{"formula": "BaCaMgAsP", "sg": "Cmc21", "xc": "r²SCAN", "index of refraction for a-polarized light": 2.783, "n_b": 2.801, "n (E ∥ c)": 2.783}
{"formula": "Ba2AlNbO6", "sg": "Fm-3m", "case": "-1% biaxial strain in the (111) plane", "xc": "HSE", "calculated minimum direct energy gap [eV]": 4.610, "ΔE vs. the undeformed cell [meV/atom]": 3.540, "mean in-plane stress (negative in compression) [GPa]": -4.213}
{"formula": "Zr₂O", "sg": "P4₂/mnm", "xc": "r²SCAN+SOC", "calculated band gap [eV]": 0.00}
{"formula": "rhombohedral Ba₃Nb₂O₈(0001) on a rhombohedral CdCl₂(0001) substrate", "xc": "r²SCAN+rVV10", "work of separation per unit area [J m-2]": 0.21, "minimum distance across the interface d_min [Å]": 3.36, "interface dipole potential [eV]": -0.14}
{"formula": "SrCu2GeSe4", "sg": "Ama2", "xc": "HSEsol", "calculated direct gap E_g^dir [eV]": 1.93, "mass per unit volume [g/cm^3]": 5.40, "ΔE vs. competing phases [meV/atom]": -13, "measured": "density = 5.279 g/cm³ (orthorhombic, single crystal, from X-ray cell)"}
{"formula": "MgHgSi2As4", "sg": "I-4", "case": "(102) surface", "xc": "r²SCAN", "surface energy [J m-2]": 0.66}
{"formula": "ordered Mg₀.₂₅Cd₀.₇₅Te", "sg": "Amm2", "case": "antisite Te on the Cd sublattice, position 2a, x/a = 0, y/b = 0, z/c = 0.5", "xc": "r²SCAN+rVV10 with HSE06 band edges", "FWHM at room temperature of the luminescence from electron capture by a centre of charge +1 [eV]": 0.38}
{"formula": "Tc₂AcO₈Br", "sg": "C2/m", "xc": "r²SCAN", "conduction-band density-of-states effective mass [m₀]": 2.0, "300 K effective density of conduction-band states N_C [per cm³]": 6.9e+19, "splitting between the lowest and second-lowest conduction bands [eV]": 0.01, "hole mass [m₀]": 22, "valence band DOS mass [m₀]": 21, "effective density of states for holes at room temperature [per cm³]": 2.4e+21}
{"formula": "SnMgAg₂Se₄", "sg": "I4̄2m", "case": "holes", "xc": "r²SCAN with spin–orbit coupling", "remark": "The undoped crystal's own electrons and holes change the coefficient by 10 μV/K or more up to 10¹⁸ per cm³ at 600 K and up to 10¹⁹ at 900 K, and the second set's often at heavier doping and lower temperature too. Those values, of which some even have their sign reversed, hang on the gap, and on giving electrons and holes the same relaxation time. r2SCAN usually makes a gap too narrow. HSE06 gives these bands a gap of 0.97 eV", "thermopower at room temperature for a doping level of 1e+18 cm⁻³ [μV/K]": 513, "thermopower at room temperature for a doping level of 1e+19 cm⁻³ [μV/K]": 327, "thermopower at room temperature for a doping level of 1e+20 cm⁻³ [μV/K]": 172, "thermopower at room temperature for a doping level of 1e+21 cm⁻³ [μV/K]": 72}
{"formula": "BiSm₂SbO₇", "sg": "C222₁", "xc": "r²SCAN", "remark": "4f moments left out", "magnetic moment per atom [μB per atom]": 0.00}
{"formula": "BaC₆", "sg": "P6₃/mmc", "xc": "r²SCAN", "density of states at the Fermi level [per eV per atom]": 0.21}
{"formula": "ZnRu₄Hf₃", "sg": "P4/mmm", "xc": "r²SCAN", "CIELAB lightness L*": 76, "redness (a*)": -1, "CIELAB yellow-blue coordinate b*": 4, "C* (CIELAB color)": 5}